PBE+D3 predicts that AlAs (uniaxial [001] strain of +1%, laterally clamped) (remark: doubtful) has an electron effective mass m* of 0.32 m_0. In the lab, unstrained AlAs (F-43m) shows an electron mass of 0.71 m_e (low temperature). rev-vdW-DF2 gives Al$_2$GaN$_3$ (No. 139) ([100] axis strained uniaxially by +1%) an electron effective mass m* of 0.46 m_0. GLLB-SC predicts that SeZn (pressure: 1 GPa) has an electron effective mass m* of 0.12 m_0. In experiments on SeZn (F-43m) at ambient pressure, the electron mass is 0.134 m_e. PBEsol+SOC predicts that antifluorite Na$_2$Se (-1% isotropic strain within the (110) plane) has an electron effective mass m* of 0.23 m_0. PBEsol predicts that Li3Sb (Fm-3m) (+0.8% uniaxial strain along [110]) has an electron effective mass m* of 0.37 m_0. GLLB-SC predicts that rock-salt SrO (Fm-3m) (+1% biaxial strain in the (111) plane, other dimensions held) has an electron effective mass m* of 0.58 m_0. Measurements on unstrained SrO (Fm-3m) find an electron mass of 0.77 m_e (polaron, Hall mobility). LDA predicts that O3-type CoNaO$_2$ has an electron effective mass m* of 1.04 m_0. r2SCAN gives Pb2YTaO6 (Fm-3m) an electron effective mass m* of 0.31 m_0. PBE predicts that Ba$_4$O$_{12}$SnZr$_3$ (No. 123) (+2% isotropic strain within the (001) plane) has an electron effective mass m* of 0.59 m_0. revPBE+D3 predicts that a 2D sheet of Sb$_2$Te$_3$ (No. 166) (2-layer) has an electron effective mass m* of 0.09 m_0. r2SCAN predicts that CaCdMgN$_2$ (No. 156) has an electron effective mass m* of 0.16 m_0. vdW-DF-C09 gives N$_2$Sr$_2$Zn (No. 139) (+0.75% isotropic strain within the (001) plane) an electron effective mass m* of 0.33 m_0. r2SCAN gives P$_3$Rb$_2$ (No. 69) an electron effective mass m* of 0.65 m_0. LDA predicts that wurtzite TeZn (No. 186) (pressure: 6 GPa) (remark: doubtful: the result may have an error that comes from the set-up or the analysis) has an electron effective mass m* of 0.13 m_0. In the lab, TeZn (F-43m) at ambient pressure shows an electron mass of 0.12 m_e (weighted average over directions). r2SCAN gives LaInS2 (R-3m) an electron effective mass m* of 1.63 m_0. r2SCAN gives vacancy-ordered double perovskite Cs2SnCl6 (Fm-3m) (-0.5% biaxial strain in the (001) plane) an electron effective mass m* of 0.60 m_0. optB88-vdW predicts that AlBN$_2$ (No. 115) (+2% isotropic strain within the (110) plane) (remark: doubtful) has an electron effective mass m* of 0.42 m_0. WC predicts that NaCl-type BaTe (+1% isotropic strain within the (110) plane) (remark: doubtful) has an electron effective mass m* of 0.36 m_0. PBE+D3+U predicts that N$_2$SiZn (No. 166) has an electron effective mass m* of 0.41 m_0. PBE+D3 gives Na$_2$O (No. 225) an electron effective mass m* of 0.33 m_0. PBEsol predicts that MoSi2-type Al$_2$Os (remark: doubtful: the gap is so narrow that the bands may be inverted) has an electron effective mass m* of 0.67 m_0. WC predicts that w-AsB has an electron effective mass m* of 0.33 m_0. mBJ predicts that GaN$_3$Sc$_2$ (No. 139) has an electron effective mass m* of 0.39 m_0. PBEsol predicts that SnSiO4 (I-4) (on the lattice of GeSiO4) has an electron effective mass m* of 0.53 m_0.